Simulation summary

1. Zn₂Pd₉W (P4/mmm): r2SCAN L* 84, CIE 1976 a* coordinate 2, b* 3, CIELAB chroma 4
2. Gd (Cmme): r2SCAN L* 78, CIE 1976 a* coordinate 1, b* 6, CIELAB chroma 6
3. Zn₄RhY₅ (P4/mmm): r2SCAN L* 74, CIE 1976 a* coordinate 2, b* 0.00, CIELAB chroma 2
4. YSc2MgPt2 (P-3m1): r2SCAN L* 75, CIE 1976 a* coordinate -1, b* 12, CIELAB chroma 12
5. Cu2Ag5 (C2/m): r2SCAN L* 92, CIE 1976 a* coordinate 2, b* 15, CIELAB chroma 15
6. Al₂AuY (Cmcm): r2SCAN L* 80, CIE 1976 a* coordinate -2, b* 1, CIELAB chroma 2
7. Zn₃Ag₄Sc₂ (Fmmm): r2SCAN L* 80, CIE 1976 a* coordinate 1, b* 10, CIELAB chroma 10
8. W2RhIr (Pmm2): r2SCAN L* 77, CIE 1976 a* coordinate -1, b* -4, CIELAB chroma 4
9. LaScAu2Ga2 (P-3m1): r2SCAN L* 75, CIE 1976 a* coordinate 1, b* -1, CIELAB chroma 1
10. AuIr₂Ba₆ (P3̄1m): r2SCAN L* 66, CIE 1976 a* coordinate 4, b* -2, CIELAB chroma 5
11. Ga₂IrRhLi₄ (P4̄m2): r2SCAN L* 84, CIE 1976 a* coordinate -1, b* 5, CIELAB chroma 5
12. CaHgSn (P63/mmc): r2SCAN L* 84, CIE 1976 a* coordinate -4, b* 12, CIELAB chroma 13
13. Cu7ZnAl4 (P-1): r2SCAN L* 83, CIE 1976 a* coordinate 0.00, b* 2, CIELAB chroma 2
14. PdNi₄Nb (F4̄3m): r2SCAN L* 82, CIE 1976 a* coordinate 2, b* -2, CIELAB chroma 3
15. HgPd₂Rb₂ (R3̄m): r²SCAN+rVV10 L* 67, CIE 1976 a* coordinate -2, b* 4, CIELAB chroma 4
16. In₄RhNiSr₂ (Amm2): r2SCAN L* 74, CIE 1976 a* coordinate 6, b* 1, CIELAB chroma 6